DFT-PBEsol gives a zinc dopant on a thallium site (Zn_Tl) in sodium thallium indium sulfide Na2TlInS4 [P2/m, #10] (1 of 4 replaced) a ΔE_sub of 0.12 eV.
r2SCAN+U predicts that manganese trifluoride (MnF3) [P321, #150] has an average volume of manganese atoms by Bader partitioning of 7.6 Å3 and an average volume of fluorine atoms by Bader partitioning of 13.1 Å3.
r2SCAN with HSE06 band edges predicts that an iron dopant on a magnesium site (Fe_Mg) in olivine-type magnesium thioaluminate (remark: further charges may be stable) has a 0–0 transition energy for electron capture starting from charge state +1 of 2.73 eV, a reorganisation energy λ for electron capture by a centre of charge +1 of 0.36 eV, an average phonon energy for electron capture in charge state +1 of 45 meV, a lower bound on the HR factor for electron capture at charge +1 of 8.0, a classical barrier for electron capture by multiphonon emission at a center of charge +1 of 3.94 eV and an emission peak energy for radiative electron capture in charge state +1 of 2.37 eV.
DFT (r2SCAN) predicts that the calcium yttrium boride Ca3YB24 [Cmmm, #65] has a volume of 10.0 Å³/atom.